DFT results

Formula, Symmetry, Functional, Surface ionisation energy by HSE06 [eV], Surface electron affinity by HSE06 at the most stable face [eV]
orthorhombic Bi1 In1 Te1(001) surface, Pnma, "HSE06, as a correction to r2SCAN+rVV10", 5.13, 4.17